With DFT-PBEsol, we obtain for half-Heusler BiNiY a unit cell volume of 260.9 Å³ and a number of formula units Z of 4.
Calculations on tetragonal Ti-Ta-Ru-Co compound TiTaRuCo (space group P4mm) with DFT-PBEsol yield a unit cell volume (Z = 1) of 56.36 Å³.
Calculations on trigonal Al₂BP₄Sc (space group P3m1) with DFT-PBE yield a conventional cell volume of 157.6 Å³, a number of atoms in the cell of 8 and a volume per atom of 19.70 Å³.
With DFT-PBE, we obtain for tetragonal lanthanum rhodium silicide (LaRhSi₃) (space group I4mm) a unit-cell volume (10 atoms) of 181.6 Å³.
With r2SCAN+rVV10, we obtain for orthorhombic MgTe₂ (magnesium ditelluride) (space group Pnnm) a conventional cell volume (6 atoms) of 180.1 Å³.
With DFT-HSE06, we obtain for Ti2CrIr (space group P4/mmm) a unit-cell volume (Z = 1) of 56.01 Å³.
Calculations on antiperovskite Mn4N (space group Pm-3m) with DFT-r2SCAN yield a cell volume of 62.85 Å³, a number of atoms in the cell of 5 and a volume per atom of 12.57 Å³.
With r2SCAN+rVV10, we obtain for rhombohedral lithium barium cadmium germanide (Li₂BaCd₂Ge₂) (space group R3̄m) a volume of the unit cell (hexagonal axes) of 470.8 Å³, a number of atoms in the cell of 21 and a volume per atom of 22.42 Å³.